{"formula": "Cu2PdGeS4", "sg": "I-42m", "xc": "r2SCAN", "states at the Fermi level [per eV per atom]": 0.54}
{"formula": "K3Ag2Br7", "sg": "I4/mmm", "xc": "r2SCAN+rVV10", "states at the Fermi level [per eV per atom]": 0.17}
{"formula": "Ga5Cu6Y3", "sg": "Immm", "xc": "r2SCAN", "states at the Fermi level [per eV per atom]": 0.47}
{"formula": "RhRuScY", "sg": "F-43m", "xc": "r2SCAN", "states at the Fermi level [per eV per atom]": 0.46}
{"formula": "Ga5Ru6Sc", "sg": "Cmmm", "xc": "r2SCAN", "states at the Fermi level [per eV per atom]": 0.79}
{"formula": "L12 Ru3Nb", "xc": "r2SCAN", "states at the Fermi level [per eV per atom]": 1.03}
{"formula": "AlCu2LaGe", "sg": "P4/nmm", "xc": "r2SCAN", "states at the Fermi level [per eV per atom]": 0.39}
{"formula": "AlCeSi2", "sg": "P-3m1", "xc": "r2SCAN", "states at the Fermi level [per eV per atom]": 0.38}
{"formula": "InSn4", "sg": "Immm", "xc": "r2SCAN", "states at the Fermi level [per eV per atom]": 0.44}
{"formula": "GaMnIr2", "sg": "P4/mmm", "xc": "r2SCAN", "states at the Fermi level [per eV per atom]": 0.38}
{"formula": "Co5CrP", "sg": "P4/mmm", "xc": "r2SCAN", "states at the Fermi level [per eV per atom]": 0.74}
{"formula": "GaZrAu2", "sg": "I4/mmm", "xc": "r2SCAN", "states at the Fermi level [per eV per atom]": 0.46}
{"formula": "Pd3La3Te4", "sg": "I-43d", "xc": "r2SCAN+rVV10", "states at the Fermi level [per eV per atom]": 0.74}
{"formula": "MnCo5", "sg": "C2/m", "xc": "r2SCAN", "states at the Fermi level [per eV per atom]": 0.79}
{"formula": "AuNiLa2", "sg": "Pmc21", "xc": "r2SCAN", "states at the Fermi level [per eV per atom]": 0.93}
{"formula": "Y4La5Ca", "sg": "P4/mmm", "xc": "r2SCAN", "states at the Fermi level [per eV per atom]": 0.93}